| Compound | Space group | Method | Result |
|---|---|---|---|
| Sc2In3AlN6 | P3m1 | hybrid DFT (HSE06) | computed E<sub>g</sub>^dir 2.634 eV |
| C<sub>11</sub>H<sub>9</sub>Cl<sub>2</sub>NO<sub>2</sub> | No. 2 | r2SCAN+rVV10 | N-site V<sub>zz</sub> -11.8 ×10²¹ V/m²; η<sub>Q</sub>(N) 0.76; absolute value of the nuclear quadrupole coupling constant of nitrogen 5.85 MHz; maximum nitrogen nuclear quadrupole resonance (NQR) frequency 5.51 MHz |